Simulation summary

At the DFT-r2SCAN level, BrHK2O in P2_1/m, no. 11 shows a one-dimensional r.m.s. amplitude of vibration of potassium atoms at 298 K of 0.157 angstrom, a one-dimensional r.m.s. amplitude of vibration of oxygen atoms at 298 K of 0.154 angstrom, a one-dimensional r.m.s. amplitude of vibration of hydrogen atoms at 298 K of 0.216 angstrom and a one-dimensional r.m.s. amplitude of vibration of bromine atoms at 298 K of 0.160 angstrom.
At the r²SCAN+U level, Sr3ZnCoO6 in C2/c shows a one-dimensional r.m.s. amplitude of vibration of strontium atoms at 298 K of 0.074 angstrom, a one-dimensional r.m.s. amplitude of vibration of zinc atoms at 298 K of 0.084 angstrom, a one-dimensional r.m.s. amplitude of vibration of cobalt atoms at 298 K of 0.059 angstrom and a one-dimensional r.m.s. amplitude of vibration of oxygen atoms at 298 K of 0.083 angstrom.
At the DFT-r2SCAN level, enargite AsCu3S4 shows a one-dimensional r.m.s. amplitude of vibration of copper atoms at 298 K of 0.117 angstrom, a one-dimensional r.m.s. amplitude of vibration of arsenic atoms at 298 K of 0.082 angstrom and a one-dimensional r.m.s. amplitude of vibration of sulfur atoms at 298 K of 0.093 angstrom.
At the DFT-r2SCAN level, Y2O2(SeO4) in I41/acd shows a one-dimensional r.m.s. amplitude of vibration of yttrium atoms at 298 K of 0.066 angstrom, a one-dimensional r.m.s. amplitude of vibration of selenium atoms at 298 K of 0.067 angstrom and a one-dimensional r.m.s. amplitude of vibration of oxygen atoms at 298 K of 0.086 angstrom.
At the DFT-r2SCAN level, Cu4HfSe4 in I-42m, no. 121 shows a one-dimensional r.m.s. amplitude of vibration of copper atoms at 298 K of 0.124 angstrom, a one-dimensional r.m.s. amplitude of vibration of hafnium atoms at 298 K of 0.076 angstrom and a one-dimensional r.m.s. amplitude of vibration of selenium atoms at 298 K of 0.099 angstrom.
According to DFT-r2SCAN, BaZn3Sn4O12 in Im-3 has a one-dimensional r.m.s. amplitude of vibration of barium atoms at 298 K of 0.062 angstrom, a one-dimensional r.m.s. amplitude of vibration of zinc atoms at 298 K of 0.103 angstrom, a one-dimensional r.m.s. amplitude of vibration of tin atoms at 298 K of 0.055 angstrom and a one-dimensional r.m.s. amplitude of vibration of oxygen atoms at 298 K of 0.078 angstrom.
According to DFT-r2SCAN, MgO6TeZn2 in C2/c, no. 15 has a one-dimensional r.m.s. amplitude of vibration of magnesium atoms at 298 K of 0.076 angstrom, a one-dimensional r.m.s. amplitude of vibration of zinc atoms at 298 K of 0.079 angstrom, a one-dimensional r.m.s. amplitude of vibration of tellurium atoms at 298 K of 0.057 angstrom and a one-dimensional r.m.s. amplitude of vibration of oxygen atoms at 298 K of 0.080 angstrom.
According to DFT-r2SCAN, KNdO8S2 in P-1, no. 2 has a one-dimensional r.m.s. amplitude of vibration of potassium atoms at 298 K of 0.131 angstrom, a one-dimensional r.m.s. amplitude of vibration of neodymium atoms at 298 K of 0.101 angstrom, a one-dimensional r.m.s. amplitude of vibration of sulfur atoms at 298 K of 0.090 angstrom and a one-dimensional r.m.s. amplitude of vibration of oxygen atoms at 298 K of 0.120 angstrom.
At the DFT-r2SCAN level, φ-AgIn2 in I4/mcm shows a one-dimensional r.m.s. amplitude of vibration of silver atoms at 298 K of 0.136 angstrom and a one-dimensional r.m.s. amplitude of vibration of indium atoms at 298 K of 0.149 angstrom.
At the DFT-r2SCAN level, Gd3O7Os in Amm2, no. 38 shows a one-dimensional r.m.s. amplitude of vibration of gadolinium atoms at 298 K of 0.083 angstrom, a one-dimensional r.m.s. amplitude of vibration of osmium atoms at 298 K of 0.058 angstrom and a one-dimensional r.m.s. amplitude of vibration of oxygen atoms at 298 K of 0.098 angstrom.
According to DFT-r2SCAN, CrGa2InS6 in C2/c, no. 15 has a one-dimensional r.m.s. amplitude of vibration of indium atoms at 298 K of 0.100 angstrom, a one-dimensional r.m.s. amplitude of vibration of gallium atoms at 298 K of 0.091 angstrom, a one-dimensional r.m.s. amplitude of vibration of chromium atoms at 298 K of 0.078 angstrom and a one-dimensional r.m.s. amplitude of vibration of sulfur atoms at 298 K of 0.105 angstrom.
At the DFT-r2SCAN level, ordered Mg0.125Zn0.875Se in F-43m, no. 216 shows a one-dimensional r.m.s. amplitude of vibration of magnesium atoms at 298 K of 0.116 angstrom, a one-dimensional r.m.s. amplitude of vibration of zinc atoms at 298 K of 0.115 angstrom and a one-dimensional r.m.s. amplitude of vibration of selenium atoms at 298 K of 0.100 angstrom.
According to r²SCAN+rVV10, CaFS2Sn in P4/nmm, no. 129 has a one-dimensional r.m.s. amplitude of vibration of calcium atoms at 298 K of 0.092 angstrom, a one-dimensional r.m.s. amplitude of vibration of tin atoms at 298 K of 0.093 angstrom, a one-dimensional r.m.s. amplitude of vibration of sulfur atoms at 298 K of 0.103 angstrom and a one-dimensional r.m.s. amplitude of vibration of fluorine atoms at 298 K of 0.095 angstrom.
At the DFT-r2SCAN level, matlockite-type praseodymium oxychloride shows a one-dimensional r.m.s. amplitude of vibration of praseodymium atoms at 298 K of 0.073 angstrom, a one-dimensional r.m.s. amplitude of vibration of oxygen atoms at 298 K of 0.081 angstrom and a one-dimensional r.m.s. amplitude of vibration of chlorine atoms at 298 K of 0.108 angstrom.
According to r²SCAN+rVV10, In2SiTe in I-42d has a one-dimensional r.m.s. amplitude of vibration of indium atoms at 298 K of 0.126 angstrom, a one-dimensional r.m.s. amplitude of vibration of silicon atoms at 298 K of 0.116 angstrom and a one-dimensional r.m.s. amplitude of vibration of tellurium atoms at 298 K of 0.113 angstrom.
At the DFT-r2SCAN level, ThMn12-type titanium beryllide shows a one-dimensional r.m.s. amplitude of vibration of titanium atoms at 298 K of 0.056 angstrom and a one-dimensional r.m.s. amplitude of vibration of beryllium atoms at 298 K of 0.075 angstrom.
At the DFT-r2SCAN level, Hf3Mn2S8 in C2/m, no. 12 shows a one-dimensional r.m.s. amplitude of vibration of manganese atoms at 298 K of 0.109 angstrom, a one-dimensional r.m.s. amplitude of vibration of hafnium atoms at 298 K of 0.094 angstrom and a one-dimensional r.m.s. amplitude of vibration of sulfur atoms at 298 K of 0.097 angstrom.
At the r²SCAN+rVV10 level, Bi4La3Pt3 in I-43d, no. 220 shows a one-dimensional r.m.s. amplitude of vibration of lanthanum atoms at 298 K of 0.097 angstrom, a one-dimensional r.m.s. amplitude of vibration of platinum atoms at 298 K of 0.107 angstrom and a one-dimensional r.m.s. amplitude of vibration of bismuth atoms at 298 K of 0.096 angstrom.
According to DFT-r2SCAN, NiAs-type PtSb in P63/mmc has a one-dimensional r.m.s. amplitude of vibration of platinum atoms at 298 K of 0.102 angstrom and a one-dimensional r.m.s. amplitude of vibration of antimony atoms at 298 K of 0.089 angstrom.
At the DFT-r2SCAN level, Bi2BrDyO4 in P4/mmm, no. 123 shows a one-dimensional r.m.s. amplitude of vibration of dysprosium atoms at 298 K of 0.076 angstrom, a one-dimensional r.m.s. amplitude of vibration of bismuth atoms at 298 K of 0.075 angstrom, a one-dimensional r.m.s. amplitude of vibration of oxygen atoms at 298 K of 0.084 angstrom and a one-dimensional r.m.s. amplitude of vibration of bromine atoms at 298 K of 0.121 angstrom.
According to DFT-r2SCAN, HP3-silicon disulfide has a one-dimensional r.m.s. amplitude of vibration of silicon atoms at 298 K of 0.095 angstrom and a one-dimensional r.m.s. amplitude of vibration of sulfur atoms at 298 K of 0.110 angstrom.
According to DFT-r2SCAN, CrSSb in P2_13, no. 198 has a one-dimensional r.m.s. amplitude of vibration of chromium atoms at 298 K of 0.074 angstrom, a one-dimensional r.m.s. amplitude of vibration of antimony atoms at 298 K of 0.076 angstrom and a one-dimensional r.m.s. amplitude of vibration of sulfur atoms at 298 K of 0.079 angstrom.
At the r²SCAN+U level, BaNiO5Y2 in Immm, no. 71 shows a one-dimensional r.m.s. amplitude of vibration of barium atoms at 298 K of 0.092 angstrom, a one-dimensional r.m.s. amplitude of vibration of yttrium atoms at 298 K of 0.062 angstrom, a one-dimensional r.m.s. amplitude of vibration of nickel atoms at 298 K of 0.073 angstrom and a one-dimensional r.m.s. amplitude of vibration of oxygen atoms at 298 K of 0.088 angstrom.
According to r²SCAN+rVV10, Fe2Rb3S4 in Pnma, no. 62 has a one-dimensional r.m.s. amplitude of vibration of rubidium atoms at 298 K of 0.144 angstrom, a one-dimensional r.m.s. amplitude of vibration of iron atoms at 298 K of 0.111 angstrom and a one-dimensional r.m.s. amplitude of vibration of sulfur atoms at 298 K of 0.124 angstrom.